rhombohedral double perovskite La2NiMnO6 by r²SCAN+U → mean phonon frequency ⟨ω⟩ for La atoms 128 cm-1, mean phonon frequency ⟨ω⟩ for Ni atoms 248 cm-1, mean phonon frequency ⟨ω⟩ for Mn atoms 351 cm-1, mean phonon frequency ⟨ω⟩ for O atoms 398 cm-1
VBr3 (space group P-1, triclinic) by r²SCAN+U+rVV10 → mean phonon frequency ⟨ω⟩ for V atoms 220 cm-1, mean phonon frequency ⟨ω⟩ for Br atoms 120 cm-1
AgPd2S3 (space group P-3m1, trigonal) by r2SCAN meta-GGA → average phonon frequency 200 cm-1, Debye temperature from the first moment of the phonon density of states 383 K, width of the largest phonon bandgap 19 cm-1, ZPVE 37.1 meV atom⁻¹, specific isochoric heat capacity c_v at T = 298 K 0.327 J g⁻¹ K⁻¹
pyrophanite (MnTiO3) (space group R-3) by r²SCAN+U → mean phonon frequency ⟨ω⟩ for Mn atoms 187 cm-1, mean phonon frequency ⟨ω⟩ for Ti atoms 321 cm-1, mean phonon frequency ⟨ω⟩ for O atoms 428 cm-1